Simulation summary

Sc5C (space group No. 12) was studied in PET-MAD-S 1.6 (machine-learned potential), where its volume of the unit cell (Z = 2) equals 256.5 Å³.
Pt4TiZr2Hf (space group No. 8) was studied in DFT (r2SCAN), where its volume of the unit cell equals 293.0 Å³ and its number of formula units Z equals 2.
Within DFT (PBEsol), antiperovskite InSc3N is found to have a unit cell volume of 86.93 Å³ and a number of atoms in the cell of 5.
Within hybrid DFT (HSE06), Mg2GeO4 (magnesium orthogermanate) (space group No. 70) is found to have a unit cell volume (56 atoms) of 623.6 Å³ and a volume per atom of 11.14 Å³.
AlGa5Sb6 (space group No. 156) was studied in DFT (PBEsol), where its conventional cell volume equals 344.1 Å³ and its number of atoms in the cell equals 12.
SnGeS2Se2 (space group No. 1) was studied in HSE06+D3, where its unit cell volume (6 atoms) equals 139.9 Å³.
rock salt titanium mononitride was studied in optB86b-vdW, where its conventional cell volume equals 75.82 Å³ and its number of formula units Z equals 4.
BaHg2As2O8 (space group No. 2) was studied in DFT (r2SCAN), where its volume of the conventional unit cell (Z = 1) equals 214.6 Å³.
Na3AsS3 (sodium thioarsenite) (space group No. 198) was studied in DFT (r2SCAN), where its cell volume V (Z = 4) equals 621.6 Å³ and its volume per atom equals 22.20 Å³.
CsLaIn2Cl6 (space group R3) was studied in B3PW91, where its cell volume V (hexagonal axes, 30 atoms) equals 1204 Å³.
TiTlF6 (space group No. 148) was studied in DFT (r2SCAN), where its cell volume (hexagonal axes) equals 365.8 Å³ and its number of atoms in the cell equals 24.
Within DFT (r2SCAN), AlScCuSe2Te2 (space group No. 5) is found to have a unit-cell volume (14 atoms) of 391.5 Å³.